Calculated properties

BEEF-vdW run on HfNbRuZn (I4/mmm) finished: unit cell volume = 272.2 Å³, number of atoms in the cell = 16
EAM (force field) run on Cu₄Ag₃ (No. 69) finished: unit cell volume (28 atoms) = 406.1 Å³
DFT-r2SCAN run on TlCdO₅As (No. 15) finished: unit cell volume (32 atoms) = 447.0 Å³, volume per atom = 13.97 Å³
DFT-r2SCAN run on Fe₅Cu₂Ag₂NaSe₁₀ (No. 82) finished: unit cell volume (80 atoms) = 1854 Å³
DFT-r2SCAN run on Zr3AlO (Cmcm) finished: unit cell volume = 344.8 Å³, number of formula units Z = 4
SevenNet-0 (machine-learned potential) run on Cu₂NF (No. 115) finished: unit cell volume = 47.69 Å³, number of atoms in the cell = 4
rev-vdW-DF2 run on VS2 (P-3m1) finished: unit cell volume = 50.00 Å³, number of atoms in the cell = 3
DFT-r2SCAN run on Al₅Cu₅Eu₂ (No. 47) finished: unit cell volume (Z = 1) = 201.5 Å³, volume per atom = 16.79 Å³
DFT-r2SCAN run on Zn₄W₂Ti₅Hf (No. 139) finished: unit cell volume = 384.8 Å³, number of atoms in the cell = 24
GFN1-xTB (tight binding) run on Si₂CGe (No. 122) finished: unit cell volume (Z = 4) = 257.7 Å³
SevenNet-0 (machine-learned potential) run on NiCu₄Al₅ (No. 12) finished: unit cell volume = 274.7 Å³, number of atoms in the cell = 20
DFT-r2SCAN run on Ag2Cu3AuI8 (C2) finished: unit cell volume (28 atoms) = 933.1 Å³, volume per atom = 33.33 Å³
PET-OMat-S (machine-learned potential) run on In₅P₃Sb₂ (No. 119) finished: unit cell volume = 604.4 Å³, number of formula units Z = 2
DFT-r2SCAN run on IrPt2B3 (P-6m2) finished: unit cell volume = 68.64 Å³, number of formula units Z = 1
r²SCAN+U+rVV10 run on NiZrSnO6 (P42nm) finished: unit cell volume (Z = 2) = 199.8 Å³
vdW-DF-cx run on Pt₃Se₄Te₂ (No. 156) finished: unit cell volume (9 atoms) = 198.9 Å³
DFT-PBE run on hexagonal Ta5Si3 (P63/mcm) finished: unit cell volume = 258.1 Å³, number of formula units Z = 2
DFT-PBEsol run on Sn₆Ge₇Pb₃ (No. 6) finished: unit cell volume (16 atoms) = 486.2 Å³, volume per atom = 30.39 Å³
DFT-r2SCAN run on Ga₂RhZr (No. 63) finished: unit cell volume = 262.7 Å³, number of atoms in the cell = 16
r²SCAN+D3(BJ) run on K2AgF4 (C2/m) finished: unit cell volume = 229.8 Å³, number of atoms in the cell = 14
DFT-r2SCAN run on n = 3 Ruddlesden–Popper Ti₃Sr₄O₁₀ finished: unit cell volume (34 atoms) = 429.1 Å³
DFT-PBEsol run on Cu₄IrCo₃Hf₄Sc₄ (No. 215) finished: unit cell volume (16 atoms) = 252.8 Å³, volume per atom = 15.80 Å³
DFT-r2SCAN run on Os₃Ni₂Ti₃Hf₂ (No. 99) finished: unit cell volume (10 atoms) = 151.0 Å³
r²SCAN+rVV10 run on Ca₂BaTe₃ (No. 164) finished: unit cell volume = 212.7 Å³, number of atoms in the cell = 6